| formula | symmetry | theory | remark | total spin moment per formula unit [μB] |
|---|---|---|---|---|
| Co3 Fe1 Ge6 Mn6 | #149 | DFT (PBEsol) | another spin order may be lower | 19.54 |
| Ga1 La1 O6 Te1 | #149 | HSE06 hybrid DFT | - | 0.00 |